| Crystal | Space group | Case | Method | Remark | Result |
|---|---|---|---|---|---|
| Fe₅Pd₂Pt₂ | C2/m | - | PBEsol | - | volumetric mass density 12.43 g/cc; average nearest-neighbor distance 2.567 Å; a-axis length 11.13 Å; unit-cell edge length b 3.740 Å; lattice parameter c 5.967 Å; β angle of the conventional unit cell 108.4 degrees |
| LiSO₃Cl | C2/m | - | r2SCAN | - | volumetric mass density 1.97 g/cc; decomposition energy (negative if stable) -24 meV atom⁻¹; atomisation energy per atom 3.93 eV/atom |
| Zr₂Te₃ | C2/m | - | r2SCAN | - | volumetric mass density 6.54 g/cc; decomposition energy (negative if stable) 53 meV atom⁻¹; atomisation energy per atom 4.66 eV/atom; DOS at EF 0.55 per eV per atom |
| glassy Zn₀.₄In₀.₂₈Hf₀.₁₈Ge₀.₁₄O₁.₄₆ | - | - | r2SCAN+rVV10 | a learned potential made the glass | specific mass 6.68 g/cc |
| melt-quenched amorphous Co₀.₈₃Nb₀.₁₂Ta₀.₀₅ | - | - | r2SCAN | a learned potential made the glass | gravimetric density 9.528 g/cc; average atomic coordination 12.58; mean bond distance 2.588 Å; formation energy per atom 0.070 eV/atom |
| Mg0.75V0.25S | Fm-3m | random alloy | r2SCAN | - | volumetric mass density 3.04 g/cc; volume expansion relative to Vegard's rule 0.4 % |
| TaGaYBaN₃ | P2₁/m | - | r2SCAN | - | volumetric mass density 6.94 g/cc; decomposition energy (negative if stable) 29 meV atom⁻¹; atomisation energy per atom 5.82 eV/atom; DOS at EF 0.11 per eV per atom |
| BiTl₂K₂ | C2/c | - | r2SCAN+rVV10 | - | volumetric mass density 6.34 g/cc; atomisation energy per atom 2.09 eV/atom |
| InCr₂Y₆N₃ | C2/m | - | PBEsol | not the ground state | volumetric mass density 5.578 g/cc; average nearest-neighbor distance 2.594 Å; a-axis length 5.930 Å; unit-cell edge length b 10.26 Å; lattice parameter c 8.018 Å; β angle of the conventional unit cell 104.2 degrees |
| FeRb₂O₄ | Pnma | - | r2SCAN+U | - | volumetric mass density 3.78 g/cc |
| SnCs₂Te₅ | I4/mcm | - | r2SCAN | - | volumetric mass density 5.12 g/cc; decomposition energy (negative if stable) 1 meV atom⁻¹; atomisation energy per atom 2.68 eV/atom |
| amorphous Al31Hf28Ta24Y17 oxide | - | - | r2SCAN+rVV10 | a learned potential made the glass | gravimetric density 6.886 g/cc; E-modulus 131.027 GPa; cation coordination number (mean) 5.829; mean bond distance 2.048 Å; formation energy per atom -3.431 eV/atom |
| NaMnVO4 | Pnma | - | r2SCAN+rVV10 | - | volumetric mass density 3.80 g/cc; decomposition energy (negative if stable) -13 meV atom⁻¹; atomisation energy per atom 5.40 eV/atom |
| Bi0.39Ta0.37Zr0.24Ox glass | - | - | r2SCAN+rVV10 | a learned potential made the glass | specific mass 7.80 g/cc |
| G-phase Ni₁₆Sc₆Ge₇ | - | - | r2SCAN | - | volumetric mass density 7.40 g/cc; decomposition energy (negative if stable) -24 meV atom⁻¹; atomisation energy per atom 4.94 eV/atom; DOS at EF 0.66 per eV per atom |
| ZrMnGeN₃ | P6₃mc | - | r2SCAN | - | volumetric mass density 5.97 g/cc; decomposition energy (negative if stable) 175 meV atom⁻¹; atomisation energy per atom 5.30 eV/atom; DOS at EF 0.23 per eV per atom |
| ZnGaAsS | R3m | - | r2SCAN | - | volumetric mass density 4.73 g/cc; decomposition energy (negative if stable) 40 meV atom⁻¹; atomisation energy per atom 3.21 eV/atom |
| La2Ni3GaSn4 | P-4m2 | - | r2SCAN | - | volumetric mass density 7.89 g/cc |
| glassy Al₀.₄₁Hf₀.₂Te₀.₃₉O₁.₇₉₅ | - | - | r2SCAN+rVV10 | a learned potential made the glass | gravimetric density 5.512 g/cc; E-modulus 88.045 GPa; cation coordination number (mean) 4.682; mean bond distance 1.938 Å; formation energy per atom -2.441 eV/atom |
| BiOS | P1 | - | r2SCAN+rVV10 | - | volumetric mass density 7.26 g/cc; decomposition energy (negative if stable) 34 meV atom⁻¹; atomisation energy per atom 3.79 eV/atom |
| Co₄Tb₃Ge₁₃ | Pm-3n | - | r2SCAN | - | volumetric mass density 8.27 g/cc |
| glassy Zr₀.₅₃Ti₀.₄₇O₂ | - | - | r2SCAN+rVV10 | a learned potential made the glass | specific mass 4.73 g/cc |
| Al₂CdMgAc | I-4m2 | - | r2SCAN | - | volumetric mass density 5.62 g/cc; decomposition energy (negative if stable) -8 meV atom⁻¹; atomisation energy per atom 3.05 eV/atom; DOS at EF 0.29 per eV per atom |
| GaZnSc | P-62m | - | r2SCAN | - | volumetric mass density 5.755 g/cc; average nearest-neighbor distance 2.666 Å; a-axis length 7.202 Å; lattice parameter c 3.470 Å; avg. NN distance at the Zn site (9 neighbors) 2.739 Å |
| AlLa₂I₂ | P-3m1 | - | r2SCAN | - | volumetric mass density 4.81 g/cc; atomisation energy per atom 3.93 eV/atom; DOS at EF 0.277 per eV per atom |
| Ga₁₁ScSi₃₆C₃₆N₁₂ | Cm | - | r2SCAN | - | volumetric mass density 3.97 g/cc; decomposition energy (negative if stable) 63 meV atom⁻¹; atomisation energy per atom 5.98 eV/atom |
| glassy Al₀.₅₆Si₀.₃La₀.₁₄O₁.₆₅ | - | - | r2SCAN+rVV10 | a learned potential made the glass | gravimetric density 3.518 g/cc; E-modulus 102.461 GPa; cation coordination number (mean) 4.717; mean bond distance 1.923 Å; formation energy per atom -3.216 eV/atom |
| NaRb₂NF₆ | Fm-3m | - | HSE06 | - | volumetric mass density 3.747 g/cc; average nearest-neighbor distance 2.087 Å; a-axis length 8.294 Å; avg. NN distance at the Rb site (12 neighbors) 2.945 Å |
| Al₃CuNi₄ | P4/mmm | - | r2SCAN | - | volumetric mass density 6.84 g/cc |
| CsPb12 | I4/mmm | - | r2SCAN | - | volumetric mass density 9.84 g/cc; decomposition energy (negative if stable) 23 meV atom⁻¹; atomisation energy per atom 2.71 eV/atom; DOS at EF 0.47 per eV per atom |
| MnBa₂SbSe₅ | Cmc2₁ | - | r2SCAN+rVV10 | - | volumetric mass density 5.38 g/cc |
| Ca2Ta2O6F | Fd-3m | - | r2SCAN+rVV10 | - | volumetric mass density 6.77 g/cc; decomposition energy (negative if stable) 74 meV atom⁻¹; atomisation energy per atom 6.91 eV/atom; DOS at EF 0.12 per eV per atom |